Computed values

compound	space group	functional	conventional cell volume (12 atoms) [Å³]
FeAsS	P2<sub>1</sub>/c	PET-OMat-S (machine-learned potential)	173.8